r²SCAN gives stannic sulfide (space group No. 58) a cell volume V of 157.7 Å³ and a number of atoms in the cell of 6. r²SCAN+rVV10 predicts that RbMnAs (space group No. 129) has a cell volume V (Z = 2) of 156.3 Å³. r²SCAN gives ZrRhP (space group No. 62) a cell volume V (Z = 4) of 183.5 Å³ and a volume per atom of 15.29 Å³. mBEEF gives barium metaniobate (space group No. 12) a cell volume V (18 atoms) of 284.3 Å³.